At the r²SCAN+D3(BJ) level, 2H-SnS2 (space group P-3m1) shows a unit cell volume (Z = 1) of 68.75 Å³ and a volume per atom of 22.92 Å³.
According to r²SCAN, CdZn4S4Te (space group R3m) has a unit cell volume (hexagonal axes, 30 atoms) of 672.7 Å³.
According to GGA-PBEsol, CaPt2B2C (space group I4/mmm) has a unit cell volume (Z = 2) of 152.9 Å³ and a volume per atom of 12.74 Å³.
At the MACE-MPA-0 (machine-learned potential) level, Li2SrTaNbO7 (space group P4/nmm) shows a unit cell volume of 297.9 Å³, a number of atoms in the cell of 24 and a volume per atom of 12.41 Å³.